Calculated properties

Mo12NiSi3 (space group Pmmm, no. 47), (212) facet | r2SCAN (remark: on (212), next to Mo and Ni) | energy of NH3's fragments side by side in r2SCAN: -2.21 eV